| Crystal | Symmetry | Theory | Remark | Onset of direct absorption at 1 per μm [eV] | Calculated onset above band gap [eV] | Onset of direct absorption at 10 per μm [eV] | Direct absorption at 589 nm [per μm] | Efficiency of an ideal solar cell 0.5 μm thick by direct absorption [%] |
|---|---|---|---|---|---|---|---|---|
| monoclinic CoZnP2O7 | P2_1/c | r2SCAN+U shifted to the HSE06 gap | - | 5.02 | 0.12 | 7.15 | 0.00 | 0.0 |
| rhombohedral CoLa2Ba2Te2O12 | R-3 | r2SCAN+U shifted to the HSE06 gap | - | 4.76 | 0.75 | 5.09 | 0.00 | 0.0 |
| monoclinic HgKBr2Cl | P2_1/m | r2SCAN+rVV10 shifted to the HSE06 gap | - | 3.65 | 0.30 | 4.24 | 0.00 | 0.6 |
| monoclinic C10H6O6 | C2/c | r2SCAN+rVV10 shifted to the HSE06 gap | - | 3.24 | 0.02 | 3.29 | 0.00 | 2.5 |
| trigonal TbBaNaCl6 | P-31c | r2SCAN+rVV10 shifted to the HSE06 gap | 4f levels left out | 6.81 | 0.09 | 6.93 | 0.00 | 0.0 |
| hexagonal KScSe2O6 | P6_3mc | r2SCAN shifted to the HSE06 gap | - | 6.08 | 0.26 | 6.23 | 0.00 | 0.0 |
| tetragonal Ta2NaKO6 | P4/mmm | r2SCAN shifted to the HSE06 gap | - | 4.38 | 0.72 | 4.55 | 0.00 | 0.0 |
| trigonal UCaCsCl6 | P-31c | r2SCAN+U shifted to the HSE06 gap | - | 3.41 | 0.01 | 3.75 | 0.00 | 1.3 |
| tetragonal PrCeLi2O2Se2 | P4mm | r2SCAN shifted to the HSE06 gap | 4f levels left out | 2.90 | 0.13 | 5.91 | 0.00 | 4.6 |
| orthorhombic MgCaS2 | Cmcm | r2SCAN shifted to the HSE06 gap | - | 4.32 | 0.32 | 4.80 | 0.00 | 0.0 |
| BiWSbO6 | C2 | r2SCAN shifted to the HSE06 gap | - | 3.88 | 0.80 | 4.42 | 0.00 | 0.5 |
| monoclinic TaBa2N3 | C2/c | r2SCAN shifted to the HSE06 gap | - | 3.06 | 0.07 | 3.49 | 0.00 | 3.7 |